According to r²SCAN, Fe13Ga9 (C2/m) has a net magnetization of 1.48 μB/atom.

At the r²SCAN level, FeBSe<sub>3</sub> (C2/m, no. 12) shows a net magnetization of 0.00 μB/atom.